DFT results

Ba2Cu2CmNbO8 in P4/mmm; DFT (r2SCAN); ΔEf -2.56 eV per atom
LaAlTe2 in Pm, electron carriers; r²SCAN with spin–orbit coupling (remark: The undoped crystal's own electrons and holes change the coefficient by 10 μV/K or more up to 10¹⁸ per cm³ at 600 K and up to 10¹⁹ at 900 K, and the second set's often at heavier doping and lower temperature too. Those values, of which some even have their sign reversed, hang on the gap, and on giving electrons and holes the same relaxation time. r2SCAN usually makes a gap too narrow. HSE06 gives these bands a gap of 0.56 eV); (PF/τ)_max (300 K, abs(S) ≥ 100 μV/K) 6.7 ×10¹⁰ W/(m K² s)
Rb2Bi2(SeO3)3F2 in Cm, F on O's site, site 2a at 0.94 0 0.42; r²SCAN with HSE06 band edges (remark: further charges may be stable); ε(+1/0) − Ev 2.29 eV; Ec − ε(+1/0) 2.24 eV; ε(0/-1) − Ev 2.63 eV; Ec − ε(0/-1) 1.90 eV
(001)-oriented CaCo2Si2 surface in I4/mmm, NM calculation; r²SCAN+rVV10; surface energy 1.62 J m⁻²
K2TlRhCl8 in P2/m; r²SCAN+rVV10 shifted to the HSE06 gap; refractive index at 589 nm in a direction 38° from the a axis 1.91; refractive index (589 nm, 38° from c) 2.01; refractive index n along [010] at λ = 589 nm 2.18
Ba4LaCrTi4O15 in Cmmm; r²SCAN+U; splitting between the top valence band and the next same-spin band 0.00 eV
TlMnSn2Cl8 in P-1, 119Sn Mössbauer spectroscopy; r²SCAN+rVV10; δIS (Sn, rel. to CaSnO3 or SnO2) 3.88 mm/s; Mössbauer quadrupole splitting of tin 1.17 mm/s; EFG tensor eigenvalue Vzz for Sn -13.2 ×10²¹ V/m²; asymmetry parameter of the electric field gradient at Sn 0.64
Ca2NBr in R-3m, at 600 K; DFT (r2SCAN); κL,a 3.1 W m-1 K-1; κL,b 3.1 W m-1 K-1; c-axis lattice thermal conductivity 1.7 W m-1 K-1